First-principles data

NaFe10Co12Bi2 [Pmma]; DFT-r2SCAN (remark: the magnetic order is undecided); maximum on-site magnetic moment 3.09 μ_B; μ_0M_s 1.71 T; magnitude of the spin polarization at the Fermi level 1 %; ferromagnetic stabilization energy relative to the lowest competing magnetic order 0.0 meV per magnetic atom
Ra3MnO5 [I4/mcm]; r2SCAN+U; net magnetization 0.00 μB/atom
YRuGe [Pnma]; DFT-r2SCAN; electronic DOS at the Fermi energy 0.77 per eV per atom
ordered GeS0.25Se1.75 [P3m1], at the lattice parameters of Sn4SSe7; DFT-HSE06; calculated electronic band gap 0.00 eV
TaVO5 [P2_1/c], vanadium antisite on the Ta site, Wyckoff 4e, x = 0.06, y = 0.25, z = 0.36; r2SCAN with HSE06 band edges; number of unpaired electrons in the +3 charge state 1; number of unpaired electrons in the 0 charge state 0.00; number of unpaired electrons in the -1 charge state 1; number of unpaired electrons in the -2 charge state 2
HfMoAl [Imma], (213) surface; DFT-r2SCAN; WF 3.88 eV
rock-salt InSe [Fm-3m]; r2SCAN, from the Fermi surface; average plasma frequency 6.53 eV
CsKCAs2 [C2/m], 2 + 2 superlattice; r2SCAN+D3(BJ); orientationally averaged electronic relative permittivity εr,∞ 4.022; mean long-wavelength refractive index 2.005
Sr2CaAl2As2P2 [C2/c]; DFT-HSE06; calculated electronic band gap 1.95 eV
orthorhombic perovskite LaTmO3, interstitial Tm (Tm(i)); r2SCAN with HSE06 band edges (remark: 4f levels left out); (0/-1) charge transition level above the VBM 5.19 eV; (0/-1) charge transition level below the CBM 1.26 eV; (-1/-2) charge transition level above the VBM 5.33 eV; (-1/-2) charge transition level below the CBM 1.12 eV; (-2/-3) charge transition level above the VBM 5.36 eV; (-2/-3) charge transition level below the CBM 1.09 eV
MgRh2In2 [Imma]; DFT-r2SCAN; Rh 4d PDOS per atom integrated over occupied states 8.6; Rh 4d-band center vs. EF (occupied states) -2.25 eV; In 5s PDOS per atom integrated over occupied states 1.1; In 5s-band center vs. EF (occupied states) -6.06 eV; In 5p PDOS per atom integrated over occupied states 2.1; In 5p-band center vs. EF (occupied states) -3.28 eV
SmCuSi [P6_3/mmc]; DFT-r2SCAN (remark: metallic, and in good metals electrons carry most of the heat); Pugh's ratio B/G 1.81; compressional wave velocity 4.97 km/s; speed of sound (transverse waves) 2.80 km/s; Debye-averaged speed of sound 3.12 km/s; Debye temp. 345 K; κ_min 0.81 W/m·K
CrSn2(010) surface [Fddd], top layer a half layer of Cr2Sn2, then Sn, Sn, Cr2Sn2 and Sn; DFT-r2SCAN; sphere-integrated magnetic moment of the topmost chromium atoms 3.49 μ_B
indium nitride (11-20) on tetragonal barium titanate (110); r2SCAN+rVV10 with dielectric-dependent hybrid r2SCAN band edges (remark: this method missed its lab check); Ev(InN) - Ev(BaTiO3) 1.75 eV; Ec(InN) - Ec(BaTiO3) -1.12 eV
Zr12Co6Sb [Im-3]; DFT-r2SCAN; magnetic moment on the zirconium atom 0.05 μ_B
BaSiF6 (barium hexafluorosilicate) [R-3m], CB electrons; r2SCAN+SOC; thermoelectric power at 300 K and a carrier density of 1e+18 cm⁻³ -405 μV/K; thermoelectric power at 300 K and a carrier density of 1e+19 cm⁻³ -214 μV/K; thermoelectric power at 300 K and a carrier density of 1e+20 cm⁻³ -68 μV/K